Calculated properties

According to DFT-r2SCAN, lithium rhodium hydride (Li3Rh2H9) (P-3m1, #164) has a partial charge on hydrogen from Bader analysis of -0.31 e.